Simulation summary

compound; symmetry; functional; result
NbV2Se4; C2/m; r²SCAN; energy separation to the next valence band of the same spin 0.03 eV
dibarium ferrite (Ba2Fe2O5); P4/mmm; r²SCAN+U; energy separation to the next valence band of the same spin 0.00 eV
FrRb2PtO4; Immm; r²SCAN; energy separation to the next valence band of the same spin 0.03 eV
Sr4Fe4O11; Pnnm; r²SCAN+U; energy separation to the next valence band of the same spin 0.00 eV
Cs2ReI2Cl4; I4/mmm; r²SCAN+rVV10; energy separation to the next valence band of the same spin 0.00 eV
C28H34Cl4Cu2N4O2; P1; r²SCAN+rVV10; "energy separation to the next valence band of the same spin 0.31 eV; E_VBM − E_VBM(opposite spin) 0.03 eV"
Ca2YbRuO6; P21/c; r²SCAN; energy separation to the next valence band of the same spin 0.10 eV
Ba2MnS3; Cmcm; r²SCAN+rVV10; energy separation to the next valence band of the same spin 0.00 eV